DFT results

Calculations on Hf₅Ni₃ [P4/mmm] with vdW-DF3-opt2 yield an electronic density of states near the Fermi level (within about 0.2 eV) of 0.913 states/eV per atom.
Calculations on LaYIr₂B₂N₂ [P4mm] with PBEsol yield an electronic density of states near the Fermi level (within about 0.2 eV) of 0.221 states/eV per atom, a Hill shear modulus of 90.65 GPa, an E_Hill of 237.8 GPa, a single-crystal elastic constant C11 of 296.4 GPa, a single-crystal elastic constant C12 of 149.7 GPa and a single-crystal elastic constant C13 of 165.4 GPa.
With r2SCAN, we obtain for Ni₅In [Cmmm] an electronic density of states near the Fermi level (within about 0.2 eV) of 0.945 states/eV per atom, a spin polarization around the Fermi energy of -63.79 % and a max. atomic spin moment m_s of 0.621 Bohr magnetons.
With SCAN+rVV10, we obtain for Sn₃PbSi [R3m] (fixed Sn₃GeSi cell) an electronic density of states near the Fermi level (within about 0.2 eV) of 0.085 states/eV per atom.
With HSE06+D3(BJ), we obtain for an ultrathin sheet of Hf₂TaSe₆ [R3̄] (4L) an electronic density of states near the Fermi level (within about 0.2 eV) of 0.341 states/eV per atom.
Calculations on TiSn₂Se₆ [R3̄] with OFR2 yield an electronic density of states near the Fermi level (within about 0.2 eV) of 0.257 states/eV per atom.
Calculations on Ti2RhPtGa2 [P-6m2] (+2.4% biaxial strain in the (0001) plane) with sX-LDA yield an electronic density of states near the Fermi level (within about 0.2 eV) of 0.283 states/eV per atom.
Calculations on a (101̄1) slab of Ti₂Au₂C [R3̄m] (film 10.5 angstroms in thickness) with r2SCAN yield an electronic density of states near the Fermi level (within about 0.2 eV) of 0.522 states/eV per atom.